Calculated properties

r²SCAN predicts that tetragonal AlTlPd₆ (P4/mmm) has a volume of the conventional unit cell (8 atoms) of 124.5 Å³.

GGA-PBE gives rhombohedral Rh₂O₃ (R3̄c) a unit cell volume (hexagonal axes, Z = 6) of 325.3 Å³.

r²SCAN predicts that Si (Ia-3) has a unit cell volume (16 atoms) of 293.9 Å³.

r²SCAN+U gives triclinic Ti₃Fe₅O₁₂ (P1) a volume of the conventional unit cell (20 atoms) of 210.4 Å³.

r²SCAN gives rhombohedral Ni₃ZnO₄ (R3̄m) a conventional cell volume (hexagonal axes, 24 atoms) of 220.8 Å³.

r²SCAN predicts that YInO3 (Pnma) has a unit cell volume (20 atoms) of 258.6 Å³.

r²SCAN+rVV10 gives CaLa3ON3 (I-43m) a conventional cell volume of 1117 Å³ and a number of formula units Z of 8.

GGA-PBEsol gives orthorhombic ZnK₂O₂ (Ibam) a cell volume of 330.9 Å³, a number of atoms in the cell of 20 and a volume per atom of 16.54 Å³.

EAM (force field) predicts that tetragonal Cu₃TaZr₂ (P4/mmm) has a volume of the unit cell (Z = 1) of 93.76 Å³ and a volume per atom of 15.63 Å³.

r²SCAN+rVV10 predicts that Na2Tl2P2S6 (C2/m) has a cell volume (Z = 2) of 604.1 Å³.

r²SCAN gives orthorhombic In₂SrO₄ (Ama2) a cell volume V of 493.2 Å³ and a number of formula units Z of 4.

GGA-PBEsol gives beta-FeSi₂ a volume of the conventional unit cell (Z = 16) of 584.0 Å³.

PET-OMat-S (machine-learned potential) gives YBiO4 (C2/c) a unit-cell volume (24 atoms) of 327.6 Å³ and a volume per atom of 13.65 Å³.

HSE predicts that SrHfPdAs2 (I-4m2) has a unit cell volume (Z = 2) of 229.8 Å³.

SevenNet-l3i5 (machine-learned potential) predicts that cubic SnInV₆ (Pm3̄) has a unit cell volume of 123.6 Å³ and a number of atoms in the cell of 8.

SCAN+rVV10 gives tetragonal CdNaKTe₂ (I4̄m2) a conventional cell volume of 329.4 Å³ and a number of formula units Z of 2.

r²SCAN gives cubic PtNiSc₂ (Fm3̄m) a volume of the unit cell (Z = 4) of 267.4 Å³.

AM05 predicts that tetragonal PtScY (P4/nmm) has a unit cell volume of 134.9 Å³ and a number of atoms in the cell of 6.

PBEsol+D3(BJ) predicts that wurtzite ZnS (P6₃mc) has a unit-cell volume (4 atoms) of 76.28 Å³.

PET-OMAD-S (machine-learned potential) gives orthorhombic Nb₂YGe₂ (Fmmm) a cell volume V (Z = 4) of 381.7 Å³.

MACE-MPA-0 (machine-learned potential) gives rhombohedral InVO₂ (R3̄m) a cell volume (hexagonal axes) of 164.7 Å³ and a number of formula units Z of 3.

r²SCAN+U predicts that orthorhombic Mo₂BaO₄ (Cmcm) has a volume of the conventional unit cell (28 atoms) of 378.3 Å³.

r²SCAN predicts that orthorhombic V₂BaO₆ (Pbam) has a cell volume V (18 atoms) of 236.1 Å³.

r²SCAN gives rhombohedral Cu₇Nb₆ (R3̄m) a volume of the unit cell (hexagonal axes, Z = 3) of 562.8 Å³.